Simulation summary

Calculations on TmCsSiS4 (space group P212121, No. 19) with r²SCAN+rVV10 shifted to the HSE06 gap (remark: 4f levels left out) yield an optical absorption edge at 1 μm⁻¹ (direct transitions only) of 4.25 eV, a computed energy difference ΔE (absorption onset minus band gap) of 0.25 eV, an optical absorption edge at 10 μm⁻¹ (direct transitions only) of 4.65 eV, an absorption coefficient at 589 nm from direct transitions of 0.00 per μm and a η_max of an ideal 0.5 μm thick solar cell (direct transitions only) of 0.0 %.

With r²SCAN+U shifted to the HSE06 gap, we obtain for CrCsF3 (space group I4/mcm, No. 140) an optical absorption edge at 1 μm⁻¹ (direct transitions only) of 4.42 eV, a computed energy difference ΔE (absorption onset minus band gap) of 0.04 eV, an optical absorption edge at 10 μm⁻¹ (direct transitions only) of 4.63 eV, an absorption coefficient at 589 nm from direct transitions of 0.00 per μm and a η_max of an ideal 0.5 μm thick solar cell (direct transitions only) of 0.0 %.

With r²SCAN shifted to the HSE06 gap, we obtain for ZnAl2SiO6 (space group C2/c) an optical absorption edge at 1 μm⁻¹ (direct transitions only) of 6.48 eV, a computed energy difference ΔE (absorption onset minus band gap) of 0.79 eV, an optical absorption edge at 10 μm⁻¹ (direct transitions only) of 7.22 eV, an absorption coefficient at 589 nm from direct transitions of 0.00 per μm and a η_max of an ideal 0.5 μm thick solar cell (direct transitions only) of 0.0 %.

With r²SCAN shifted to the HSE06 gap, we obtain for beta-Ca2(SO4)2·H2O an optical absorption edge at 1 μm⁻¹ (direct transitions only) of 8.23 eV, a computed energy difference ΔE (absorption onset minus band gap) of 0.58 eV, an optical absorption edge at 10 μm⁻¹ (direct transitions only) of 8.84 eV, an absorption coefficient at 589 nm from direct transitions of 0.00 per μm and a η_max of an ideal 0.5 μm thick solar cell (direct transitions only) of 0.0 %.

Calculations on Na2ZnC2O6 (space group R-3, No. 148) with r²SCAN shifted to the HSE06 gap yield an optical absorption edge at 1 μm⁻¹ (direct transitions only) of 6.44 eV, a computed energy difference ΔE (absorption onset minus band gap) of 0.69 eV, an optical absorption edge at 10 μm⁻¹ (direct transitions only) of 7.13 eV, an absorption coefficient at 589 nm from direct transitions of 0.00 per μm and a η_max of an ideal 0.5 μm thick solar cell (direct transitions only) of 0.0 %.

Calculations on Ni2Sr3O6 (space group R-3c, No. 167) with r²SCAN+U shifted to the HSE06 gap yield an optical absorption edge at 1 μm⁻¹ (direct transitions only) of 2.98 eV, a computed energy difference ΔE (absorption onset minus band gap) of 0.07 eV, an optical absorption edge at 10 μm⁻¹ (direct transitions only) of 3.34 eV, an absorption coefficient at 589 nm from direct transitions of 0.00 per μm and a η_max of an ideal 0.5 μm thick solar cell (direct transitions only) of 4.8 %.

With r²SCAN shifted to the HSE06 gap, we obtain for BaGaB4O8(OH)·H2O (space group P-1, No. 2) an optical absorption edge at 1 μm⁻¹ (direct transitions only) of 7.30 eV, a computed energy difference ΔE (absorption onset minus band gap) of 0.45 eV, an optical absorption edge at 10 μm⁻¹ (direct transitions only) of 8.26 eV, an absorption coefficient at 589 nm from direct transitions of 0.00 per μm and a η_max of an ideal 0.5 μm thick solar cell (direct transitions only) of 0.0 %.

With r²SCAN shifted to the HSE06 gap, we obtain for MgSn2O5 (space group Cmcm) an optical absorption edge at 1 μm⁻¹ (direct transitions only) of 4.32 eV, a computed energy difference ΔE (absorption onset minus band gap) of 0.72 eV, an optical absorption edge at 10 μm⁻¹ (direct transitions only) of 4.87 eV, an absorption coefficient at 589 nm from direct transitions of 0.00 per μm and a η_max of an ideal 0.5 μm thick solar cell (direct transitions only) of 0.1 %.

Calculations on TiMg3SrN4 (space group I41/a, No. 88) with r²SCAN shifted to the HSE06 gap yield an optical absorption edge at 1 μm⁻¹ (direct transitions only) of 3.85 eV, a computed energy difference ΔE (absorption onset minus band gap) of 0.25 eV, an optical absorption edge at 10 μm⁻¹ (direct transitions only) of 4.17 eV, an absorption coefficient at 589 nm from direct transitions of 0.00 per μm and a η_max of an ideal 0.5 μm thick solar cell (direct transitions only) of 0.2 %.

With r²SCAN shifted to the HSE06 gap, we obtain for Ti2Zn2CaO7 (space group Imm2, No. 44) an optical absorption edge at 1 μm⁻¹ (direct transitions only) of 4.85 eV, a computed energy difference ΔE (absorption onset minus band gap) of 0.54 eV, an optical absorption edge at 10 μm⁻¹ (direct transitions only) of 4.96 eV, an absorption coefficient at 589 nm from direct transitions of 0.00 per μm and a η_max of an ideal 0.5 μm thick solar cell (direct transitions only) of 0.0 %.

Calculations on C9H18ClNO2 (space group P21, No. 4) with r²SCAN+rVV10 shifted to the HSE06 gap yield an optical absorption edge at 1 μm⁻¹ (direct transitions only) of 6.71 eV, a computed energy difference ΔE (absorption onset minus band gap) of 0.05 eV, an optical absorption edge at 10 μm⁻¹ (direct transitions only) of 6.78 eV, an absorption coefficient at 589 nm from direct transitions of 0.00 per μm and a η_max of an ideal 0.5 μm thick solar cell (direct transitions only) of 0.0 %.

With r²SCAN+rVV10 shifted to the HSE06 gap, we obtain for Ga2BiSe4 (space group P4/nnc, No. 126) an optical absorption edge at 1 μm⁻¹ (direct transitions only) of 2.93 eV, a computed energy difference ΔE (absorption onset minus band gap) of 0.12 eV, an optical absorption edge at 10 μm⁻¹ (direct transitions only) of 3.03 eV, an absorption coefficient at 589 nm from direct transitions of 0.00 per μm and a η_max of an ideal 0.5 μm thick solar cell (direct transitions only) of 5.4 %.

Calculations on Hf3Sc4O12 (space group P1, No. 1) with r²SCAN shifted to the HSE06 gap yield an optical absorption edge at 1 μm⁻¹ (direct transitions only) of 6.15 eV, a computed energy difference ΔE (absorption onset minus band gap) of 0.15 eV, an optical absorption edge at 10 μm⁻¹ (direct transitions only) of 6.43 eV, an absorption coefficient at 589 nm from direct transitions of 0.00 per μm and a η_max of an ideal 0.5 μm thick solar cell (direct transitions only) of 0.0 %.

With r²SCAN+rVV10 shifted to the HSE06 gap, we obtain for C14H18Cl2N2Pd (space group P-1, No. 2) an optical absorption edge at 1 μm⁻¹ (direct transitions only) of 4.46 eV, a computed energy difference ΔE (absorption onset minus band gap) of 0.35 eV, an optical absorption edge at 10 μm⁻¹ (direct transitions only) of 5.30 eV, an absorption coefficient at 589 nm from direct transitions of 0.00 per μm and a η_max of an ideal 0.5 μm thick solar cell (direct transitions only) of 0.0 %.

With r²SCAN shifted to the HSE06 gap, we obtain for CaBi2O3(TeO3) (space group R3) an optical absorption edge at 1 μm⁻¹ (direct transitions only) of 3.93 eV, a computed energy difference ΔE (absorption onset minus band gap) of 0.55 eV, an optical absorption edge at 10 μm⁻¹ (direct transitions only) of 3.98 eV, an absorption coefficient at 589 nm from direct transitions of 0.00 per μm and a η_max of an ideal 0.5 μm thick solar cell (direct transitions only) of 0.0 %.

Calculations on Cu2KBr2Cl (space group Cmcm, No. 63) with r²SCAN+rVV10 shifted to the HSE06 gap yield an optical absorption edge at 1 μm⁻¹ (direct transitions only) of 3.78 eV, a computed energy difference ΔE (absorption onset minus band gap) of 0.24 eV, an optical absorption edge at 10 μm⁻¹ (direct transitions only) of 5.00 eV, an absorption coefficient at 589 nm from direct transitions of 0.00 per μm and a η_max of an ideal 0.5 μm thick solar cell (direct transitions only) of 0.5 %.

With r²SCAN+rVV10 shifted to the HSE06 gap, we obtain for C12H21F2NO3S (space group P21) an optical absorption edge at 1 μm⁻¹ (direct transitions only) of 5.68 eV, a computed energy difference ΔE (absorption onset minus band gap) of 0.01 eV, an optical absorption edge at 10 μm⁻¹ (direct transitions only) of 6.18 eV, an absorption coefficient at 589 nm from direct transitions of 0.00 per μm and a η_max of an ideal 0.5 μm thick solar cell (direct transitions only) of 0.0 %.

Calculations on AgCaF3 (space group Cmmm, No. 65) with r²SCAN shifted to the HSE06 gap yield an optical absorption edge at 1 μm⁻¹ (direct transitions only) of 5.39 eV, a computed energy difference ΔE (absorption onset minus band gap) of 1.80 eV, an optical absorption edge at 10 μm⁻¹ (direct transitions only) of 6.55 eV, an absorption coefficient at 589 nm from direct transitions of 0.00 per μm and a η_max of an ideal 0.5 μm thick solar cell (direct transitions only) of 0.0 %.

With r²SCAN+rVV10 shifted to the HSE06 gap, we obtain for TlK3Cs2Br6 (space group C2/m, No. 12) an optical absorption edge at 1 μm⁻¹ (direct transitions only) of 4.84 eV, a computed energy difference ΔE (absorption onset minus band gap) of 0.08 eV, an optical absorption edge at 10 μm⁻¹ (direct transitions only) of 5.23 eV, an absorption coefficient at 589 nm from direct transitions of 0.00 per μm and a η_max of an ideal 0.5 μm thick solar cell (direct transitions only) of 0.0 %.

With r²SCAN+rVV10 shifted to the HSE06 gap, we obtain for HoBiBr6 (space group C2) (remark: 4f levels left out) an optical absorption edge at 1 μm⁻¹ (direct transitions only) of 4.43 eV, a computed energy difference ΔE (absorption onset minus band gap) of 0.03 eV, an optical absorption edge at 10 μm⁻¹ (direct transitions only) of 4.51 eV, an absorption coefficient at 589 nm from direct transitions of 0.00 per μm and a η_max of an ideal 0.5 μm thick solar cell (direct transitions only) of 0.0 %.

With r²SCAN+U shifted to the HSE06 gap, we obtain for Co4Li3O8 (space group R-3m, No. 166) an optical absorption edge at 1 μm⁻¹ (direct transitions only) of 2.79 eV, a computed energy difference ΔE (absorption onset minus band gap) of 0.17 eV, an optical absorption edge at 10 μm⁻¹ (direct transitions only) of 3.15 eV, an absorption coefficient at 589 nm from direct transitions of 0.00 per μm and a η_max of an ideal 0.5 μm thick solar cell (direct transitions only) of 6.2 %.

With r²SCAN shifted to the HSE06 gap, we obtain for Ho2SiO4S (space group Pbcm, No. 57) (remark: 4f levels left out) an optical absorption edge at 1 μm⁻¹ (direct transitions only) of 3.79 eV, a computed energy difference ΔE (absorption onset minus band gap) of 0.03 eV, an optical absorption edge at 10 μm⁻¹ (direct transitions only) of 4.05 eV, an absorption coefficient at 589 nm from direct transitions of 0.00 per μm and a η_max of an ideal 0.5 μm thick solar cell (direct transitions only) of 0.3 %.

With r²SCAN+rVV10 shifted to the HSE06 gap, we obtain for C8H12CaN2O8 (space group P21/c) an optical absorption edge at 1 μm⁻¹ (direct transitions only) of 6.07 eV, a computed energy difference ΔE (absorption onset minus band gap) of 0.26 eV, an optical absorption edge at 10 μm⁻¹ (direct transitions only) of 6.17 eV, an absorption coefficient at 589 nm from direct transitions of 0.00 per μm and a η_max of an ideal 0.5 μm thick solar cell (direct transitions only) of 0.0 %.

Calculations on CuH10P4O16 (space group P-1, No. 2) with r²SCAN+rVV10 shifted to the HSE06 gap yield an optical absorption edge at 1 μm⁻¹ (direct transitions only) of 4.92 eV, a computed energy difference ΔE (absorption onset minus band gap) of 0.22 eV, an optical absorption edge at 10 μm⁻¹ (direct transitions only) of 5.89 eV, an absorption coefficient at 589 nm from direct transitions of 0.00 per μm and a η_max of an ideal 0.5 μm thick solar cell (direct transitions only) of 0.0 %.

Calculations on CeBa2PoO6 (space group R-3, No. 148) with r²SCAN shifted to the HSE06 gap + spin-orbit coupling yield an optical absorption edge at 1 μm⁻¹ (direct transitions only) of 3.06 eV, a computed energy difference ΔE (absorption onset minus band gap) of 0.36 eV, an optical absorption edge at 10 μm⁻¹ (direct transitions only) of 3.22 eV, an absorption coefficient at 589 nm from direct transitions of 0.00 per μm and a η_max of an ideal 0.5 μm thick solar cell (direct transitions only) of 4.3 %.

With r²SCAN+rVV10 shifted to the HSE06 gap, we obtain for C18H24Cl2N4O2 (space group P-1, No. 2) an optical absorption edge at 1 μm⁻¹ (direct transitions only) of 4.73 eV, a computed energy difference ΔE (absorption onset minus band gap) of 0.12 eV, an optical absorption edge at 10 μm⁻¹ (direct transitions only) of 4.86 eV, an absorption coefficient at 589 nm from direct transitions of 0.00 per μm and a η_max of an ideal 0.5 μm thick solar cell (direct transitions only) of 0.0 %.

With r²SCAN shifted to the HSE06 gap, we obtain for Ca2SiS8O28 (space group P21/c, No. 14) an optical absorption edge at 1 μm⁻¹ (direct transitions only) of 8.45 eV, a computed energy difference ΔE (absorption onset minus band gap) of 1.16 eV, an optical absorption edge at 10 μm⁻¹ (direct transitions only) of 8.80 eV, an absorption coefficient at 589 nm from direct transitions of 0.00 per μm and a η_max of an ideal 0.5 μm thick solar cell (direct transitions only) of 0.0 %.

Calculations on AlGaMnSe4 (space group I-4, No. 82) with r²SCAN+rVV10 shifted to the HSE06 gap yield an optical absorption edge at 1 μm⁻¹ (direct transitions only) of 3.28 eV, a computed energy difference ΔE (absorption onset minus band gap) of 0.17 eV, an optical absorption edge at 10 μm⁻¹ (direct transitions only) of 3.57 eV, an absorption coefficient at 589 nm from direct transitions of 0.00 per μm and a η_max of an ideal 0.5 μm thick solar cell (direct transitions only) of 2.5 %.

Calculations on V2UO8 (space group Pnma, No. 62) with r²SCAN shifted to the HSE06 gap yield an optical absorption edge at 1 μm⁻¹ (direct transitions only) of 3.96 eV, a computed energy difference ΔE (absorption onset minus band gap) of 0.04 eV, an optical absorption edge at 10 μm⁻¹ (direct transitions only) of 4.29 eV, an absorption coefficient at 589 nm from direct transitions of 0.00 per μm and a η_max of an ideal 0.5 μm thick solar cell (direct transitions only) of 0.0 %.

Calculations on NpYNa2O6 (space group P21/c, No. 14) with r²SCAN shifted to the HSE06 gap + spin-orbit coupling yield an optical absorption edge at 1 μm⁻¹ (direct transitions only) of 2.88 eV, a computed energy difference ΔE (absorption onset minus band gap) of 0.05 eV, an optical absorption edge at 10 μm⁻¹ (direct transitions only) of 4.15 eV, an absorption coefficient at 589 nm from direct transitions of 0.00 per μm and a η_max of an ideal 0.5 μm thick solar cell (direct transitions only) of 5.4 %.

Calculations on C13H13NOS (space group Pc, No. 7) with r²SCAN+rVV10 shifted to the HSE06 gap yield an optical absorption edge at 1 μm⁻¹ (direct transitions only) of 4.42 eV, a computed energy difference ΔE (absorption onset minus band gap) of 0.09 eV, an optical absorption edge at 10 μm⁻¹ (direct transitions only) of 4.63 eV, an absorption coefficient at 589 nm from direct transitions of 0.00 per μm and a η_max of an ideal 0.5 μm thick solar cell (direct transitions only) of 0.0 %.

Calculations on Ba2PdP2O8 (space group C2/m, No. 12) with r²SCAN shifted to the HSE06 gap yield an optical absorption edge at 1 μm⁻¹ (direct transitions only) of 4.29 eV, a computed energy difference ΔE (absorption onset minus band gap) of 0.69 eV, an optical absorption edge at 10 μm⁻¹ (direct transitions only) of 5.14 eV, an absorption coefficient at 589 nm from direct transitions of 0.00 per μm and a η_max of an ideal 0.5 μm thick solar cell (direct transitions only) of 0.1 %.